[DFT-r2SCAN] Zn3Ca [P63/mmc]: volume = 19.8 Å³ per atom
[r2SCAN+rVV10] Ca2BeB2O6 [C2]: volume = 11.7 Å³ per atom
[DFT-r2SCAN] Ga2PN [P-4m2]: volume = 15.5 Å³ per atom
[DFT-r2SCAN] Sr2As [R-3m]: volume = 45.1 Å³ per atom